Computed values

C$_{2}$N$_{4}$Si [Pn-3m], H at an interstitial site (H$_{i}$), in the growth that favours it most by r²SCAN with HSE06 band edges (remark: The perfect crystal gains by a distortion that a defect or a carrier set off in another calculation, so it is probably unstable at 0 K, and these numbers are for the undistorted form) => defect formation energy at the valence band maximum (q = +1) -0.63 eV, defect formation energy at the valence band maximum (q = 0) 1.90 eV, defect formation energy at the valence band maximum (q = -1) 4.53 eV